Compound, Symmetry, System, Functional, Remark, Result
hexagonal ordered Cd2PdGa0.5Al0.5, P-6m2, -, HSE06, -, electronic DOS in a window of about ±0.2 eV centered on the Fermi energy 0.184 states/eV per atom
stannite Cu2HgSnSe4, I-42m, (001) in-plane biaxial strain of +1%, r2SCAN, -, ε_zz (z normal to the (001) plane) -1.351 %
cubic Cs2KMoBr6, Fm-3m, -, optPBE-vdW, doubtful, electron band mass 1.93 m₀
monoclinic CeTiO3Br, C2/m, -, r2SCAN+U, -, 2p orbital population per O atom (occupied states) 4.8; O 2p-band center vs. VBM (occupied states) -4.52 eV; 4p orbital population per Br atom (occupied states) 5.4; Br 4p-band center vs. VBM (occupied states) -3.67 eV